DFT results

According to r²SCAN, Ru5Ta3 [Pbam] has a formation energy relative to the convex hull of 0.0 meV atom⁻¹, a crystal binding energy relative to isolated atoms of 7.32 eV/atom, a density of states at the Fermi level of 0.34 per eV per atom, a band value of the electronic specific heat coefficient of 6.40 mJ/(mol K²), a theoretical density of 14.29 g/cm³ and a formation energy with SOC of -0.408 eV/atom.
At the r²SCAN level, Ga8Ca3 [Immm] shows a formation energy relative to the convex hull of 4 meV atom⁻¹, a crystal binding energy relative to isolated atoms of 3.15 eV/atom, a density of states at the Fermi level of 0.32 per eV per atom, a band value of the electronic specific heat coefficient of 8.2 mJ/(mol K²) and a theoretical density of 4.81 g/cm³.
At the PBEsol+DMFT level, MgNi2Ga [Fm-3m] (on the lattice of MgPd2Ga) shows a Sommerfeld constant of 8.980 mJ/(mol K²).
At the r²SCAN level, Ga2Ag3Mg2 [Immm] shows a formation energy relative to the convex hull of 54 meV atom⁻¹, a crystal binding energy relative to isolated atoms of 2.62 eV/atom, a density of states at the Fermi level of 0.29 per eV per atom, a band value of the electronic specific heat coefficient of 4.76 mJ/(mol K²) and a theoretical density of 6.75 g/cm³.
At the harmonic phonons (r2SCAN+U, with PBEsol+U's Born charges) level, β-NiB4O7 shows an upper limit over lower limit of the lowest-frequency gap in the r2SCAN+U phonon spectrum (set to 1 without a gap) of 1, a r2SCAN+U ZPE of 123.2 meV atom⁻¹, a S_vib (298 K, r2SCAN+U) of 100 J/(mol K) and a r2SCAN+U harmonic constant-volume heat capacity at 298 K of 148 J/(mol K).
At the r2SCAN+rVV10 level, SnCrSe3 [P2_1/m] shows a phonon entropy Sph(50 K) of 22.5 J/(mol K), a phonon entropy Sph(100 K) of 67.0 J/(mol K), a phonon entropy Sph(200 K) of 137.0 J/(mol K), a phonon entropy Sph(298 K) of 183.0 J/(mol K), a phonon entropy Sph(600 K) of 268.0 J/(mol K) and a phonon entropy Sph(1000 K) of 331.5 J/(mol K).
According to r²SCAN, In4Au3Ca2Si2 [Cmmm] has a formation energy relative to the convex hull of 39 meV atom⁻¹, a crystal binding energy relative to isolated atoms of 3.53 eV/atom, a density of states at the Fermi level of 0.35 per eV per atom, a band value of the electronic specific heat coefficient of 9.0 mJ/(mol K²), a theoretical density of 7.87 g/cm³ and a formation energy with SOC of -0.514 eV/atom.
According to r²SCAN, Hf5P6 [C2/m] has a formation energy relative to the convex hull of 25 meV atom⁻¹, a crystal binding energy relative to isolated atoms of 6.04 eV/atom, a density of states at the Fermi level of 0.29 per eV per atom, a band value of the electronic specific heat coefficient of 7.5 mJ/(mol K²), a theoretical density of 8.47 g/cm³ and a formation energy with SOC of -1.295 eV/atom.
At the r2SCAN+rVV10 level, BiMgBaF [P4/nmm] shows a phonon entropy Sph(50 K) of 24.0 J/(mol K), a phonon entropy Sph(100 K) of 60.8 J/(mol K), a phonon entropy Sph(200 K) of 116.4 J/(mol K), a phonon entropy Sph(298 K) of 153.6 J/(mol K), a phonon entropy Sph(600 K) of 221.2 J/(mol K) and a phonon entropy Sph(1000 K) of 272.0 J/(mol K).
At the r²SCAN level, Cu3PdBa2Sb4 [P-4m2] shows a formation energy relative to the convex hull of 29 meV atom⁻¹, a crystal binding energy relative to isolated atoms of 3.61 eV/atom, a density of states at the Fermi level of 0.39 per eV per atom, a band value of the electronic specific heat coefficient of 9.3 mJ/(mol K²), a theoretical density of 7.36 g/cm³ and a formation energy with SOC of -0.607 eV/atom.
At the r²SCAN level, In4CuBa [Pmma] shows a formation energy relative to the convex hull of 111 meV atom⁻¹, a crystal binding energy relative to isolated atoms of 2.90 eV/atom, a density of states at the Fermi level of 0.33 per eV per atom, a band value of the electronic specific heat coefficient of 4.62 mJ/(mol K²) and a theoretical density of 6.86 g/cm³.
At the r²SCAN level, GaNiSm [Pnma] shows a formation energy relative to the convex hull of 0.0 meV atom⁻¹, a density of states at the Fermi level of 0.59 per eV per atom, a band value of the electronic specific heat coefficient of 4.17 mJ/(mol K²) and a theoretical density of 8.36 g/cm³.